Computed values

crystal & space group & theory & result \\
\hline
NiRh$_{2}$ & Pnma, #62 & DFT-r2SCAN & volume 12.9 Å³ per atom \\
InAl$_{3}$AsSb$_{3}$ & R3m, #160 & PET-OMAD-S (machine-learned potential) & lowest Γ-point phonon frequency excluding acoustic modes (imaginary reported as negative) 30.40 cm-1 \\
MgAlVO$_{4}$ & Cmcm, #63 & DFT-HSE06 & calculated energy band gap 3.36 eV \\
Ba$_{3}$Rh$_{2}$In$_{3}$ & Cmcm, #63 & DFT-r2SCAN & volume 30.4 Å³ per atom \\